First-principles data

With r²SCAN, we obtain for monoclinic SnCdNa2S4 (C2) a cohesive energy of 3.24 eV per atom.

Calculations on rhombohedral TeS2 (R-3m) (-2% equibiaxial strain in (0001)) with HSE06+D3 yield a lowest optical phonon at the zone centre (negative if imaginary) of -53.02 cm⁻¹.

With r²SCAN, we obtain for tetragonal LaTlO (P4/nmm) a nearest neighbours (La–O) of 2.37 Å and a nearest neighbours (Tl–Tl) of 3.30 Å.

Calculations on tetragonal RhCuCaF6 (P42nm) with r²SCAN yield a static dielectric constant of 10.4.

With r²SCAN, we obtain for tetragonal CuLaOTe (P4/nmm) (remark: has imaginary modes) a most imaginary phonon frequency of -24 cm-1, a highest phonon frequency of 511 cm-1 and a highest longitudinal phonon frequency at gamma of 511 cm-1.

Calculations on rhombohedral Au6Pd12Hf (R-3) with r²SCAN yield a nearest neighbours (Pd–Pd) of 2.77 Å, a nearest neighbours (Hf–Pd) of 2.79 Å and a nearest neighbours (Pd–Au) of 2.80 Å.

Calculations on crystalline Ti3AlN4 in contact with a-HfSiO4, with 2 O/nm² at the interface with r²SCAN with HSE06 band edges (remark: a learned potential made the glass; doubtful) yield a hole barrier of 4.127 eV.

With HSE, we obtain for monoclinic YbSbI6 (C2) a sizes of the largest moments within atomic spheres (Yb) of 0.96 μB.

Calculations on tetragonal NOClF4 (I4cm) with HSE06+D3 yield a theoretical band gap of 3.65 eV.

Calculations on SrCaCd (P4/nmm) with AM05 yield a density of states within about 0.2 eV of the Fermi level of 1.079 states/eV per atom.

With GGA-PBEsol, we obtain for a neutral N vacancy (5-fold site) in Mg2ZnBN3 (P63/mmc) (42-atom cell, from the pure elements) a formation energy of 3.09 eV.

With GGA-PBEsol, we obtain for Ti3CrN4 (Pm-3m) a Poisson's ratio (Hill average) of 0.240, a longitudinal speed of sound in a polycrystal of 9.680 km/s, a transverse speed of sound in a polycrystal of 5.660 km/s and an elastic Debye temperature of 895.4 K.